{"formula": "CrCuTe4", "sg": "P2/m", "xc": "r2SCAN+rVV10", "bulk modulus B_0 [GPa]": 37}
{"formula": "Ba6Mg23", "sg": "Fm-3m", "case": "neutral Ba vacancy, Ba-rich", "xc": "r2SCAN", "defect formation energy (no ionic relaxation) [eV]": 2.13, "variation of the total magnetic moment [Bohr magnetons]": -0.1}
{"formula": "PdCdK2F6", "sg": "Fm-3m", "xc": "r2SCAN", "n(F 2p) per atom summed over filled states": 5.7, "occupied F 2p band centre relative to the VBM [eV]": -3.96}
{"formula": "Ag2BaSbSe4", "sg": "I222", "case": "121Sb Mössbauer spectrum", "xc": "r2SCAN+rVV10", "Sb isomer shift δ (vs. InSb) [mm/s]": -4.65, "signed quadrupole coupling constant (QCC) of Sb [mm/s]": 0.33, "EFG V_zz (Sb) [×10²¹ V/m²]": -0.76, "asymmetry parameter η of the Sb EFG tensor": 0.44}